| compound | case | theory | remark | result |
|---|---|---|---|---|
| NiSi2(110)/Si(110) interface with Y substituted for Ni | 1.59 × 10¹⁴ atoms per square centimeter | r²SCAN | another sort of site lies lower; a lone dopant may differ; an idealized interface; this method failed its lab check | energy relative to the main interface site (in place of Si, in the interior of Si) 1.37 eV; energy relative to the main interface site (in place of Ni, in the interface) 0.00 eV; energy relative to the main interface site (in place of Si, in the first atomic layer of NiSi2) -1.47 eV; energy relative to the main interface site (in place of Ni, in the interior of NiSi2) 2.38 eV; energy relative to the main interface site (in place of Si, in the interior of NiSi2) -0.03 eV |
| Bi_Si at the NiSi(101)/Si(111) interface | 1.95 × 10¹⁴ atoms per square centimeter | HSE | an idealized interface; the same calculation in r2SCAN failed its lab check | energy relative to the main interface site (in place of Si, in the interior of Si) 1.12 eV; energy relative to the main interface site (in place of Si, in the third atomic layer of Si) 0.79 eV; energy relative to the main interface site (in place of Si, in the first atomic layer of NiSi) 0.00 eV; energy relative to the main interface site (in place of Si, in the interior of NiSi) 1.67 eV |